First-principles data

Calculations on In<sub>8</sub>IrP<sub>7</sub>F<sub>48</sub> (P-1) with r2SCAN meta-GGA (remark: the magnetic order is undecided) yield a net magnetic moment of 2.00 μB/formula unit.

With r²SCAN+D4, we obtain for GeS<sub>2</sub> (P-3c1) a net magnetic moment of 0.00 μB/formula unit.

Calculations on NiCuO<sub>2</sub> (C2/m) with r2SCAN meta-GGA yield a net magnetic moment of 0.00 μB/formula unit.

Calculations on ScBeB4 (Cmmm) with r2SCAN meta-GGA yield a net magnetic moment of 0.00 μB/formula unit.

With r2SCAN meta-GGA, we obtain for SnSrN<sub>2</sub> (R-3m) a net magnetic moment of 0.00 μB/formula unit.

With DFT (PBEsol), we obtain for CrNbTiN<sub>3</sub> (P-3m1) (remark: another spin order may be lower) a net magnetic moment of 2.23 μB/formula unit.

With DFT-LDA, we obtain for MnSiSb<sub>2</sub> (P3m1) (remark: another spin order may be lower) a net magnetic moment of 3.16 μB/formula unit.

With DFT (PBEsol), we obtain for MoTi<sub>3</sub> (Fm-3m) a net magnetic moment of 0.00 μB/formula unit.

Calculations on Al<sub>4</sub>CuCo<sub>2</sub> (C2/m) with MS-B86bl (remark: another spin order may be lower) yield a net magnetic moment of 1.93 μB/formula unit.

Calculations on Ag2CdSiSe2S2 (C2) with r2SCAN meta-GGA yield a net magnetic moment of 0.00 μB/formula unit.

With r2SCAN meta-GGA, we obtain for MoS<sub>3</sub> (P-1) a net magnetic moment of 0.00 μB/formula unit.

Calculations on LiVN2 (Pna21) with r2SCAN meta-GGA yield a net magnetic moment of 0.00 μB/formula unit.

Calculations on IrLuRb<sub>2</sub>O<sub>6</sub> (Fm-3m) with r2SCAN meta-GGA yield a net magnetic moment of 0.00 μB/formula unit.

With r2SCAN meta-GGA, we obtain for Au<sub>6</sub>Y<sub>2</sub>Li (I4/mmm) a net magnetic moment of 0.00 μB/formula unit.

Calculations on NiRhCo2 (P3m1) with DFT (PBEsol) (remark: another spin order may be lower) yield a net magnetic moment of 4.60 μB/formula unit.

With DFT-LDA, we obtain for Co3PtCu3 (Imm2) (remark: another spin order may be lower) a net magnetic moment of 4.83 μB/formula unit.

Calculations on RbTiCdAs2 (Pmmn) with r2SCAN meta-GGA yield a net magnetic moment of 0.00 μB/formula unit.

Calculations on CoFe<sub>6</sub>Mn (Amm2) with DFT-LDA (remark: another spin order may be lower) yield a net magnetic moment of 15.53 μB/formula unit.

With PBE+U, we obtain for AgMnW2O8 (C2/c) (remark: another spin order may be lower) a net magnetic moment of 4.01 μB/formula unit.

With optB88-vdW, we obtain for CuCo (P4/mmm) a net magnetic moment of 1.62 μB/formula unit.

With r2SCAN meta-GGA, we obtain for MnCrTi<sub>2</sub>O<sub>8</sub> (Cm) (remark: another spin order may be lower) a net magnetic moment of 5.00 μB/formula unit.

Calculations on Mn<sub>2</sub>Ni<sub>2</sub>MgO<sub>8</sub> (Cmce) with r2SCAN meta-GGA yield a net magnetic moment of 0.00 μB/formula unit.

Calculations on K3Mo4O12 (Im-3m) with r2SCAN meta-GGA yield a net magnetic moment of 0.00 μB/formula unit.

With r²SCAN+U, we obtain for MnAlZr2O5N (P31m) (remark: the magnetic order is undecided) a net magnetic moment of 0.00 μB/formula unit.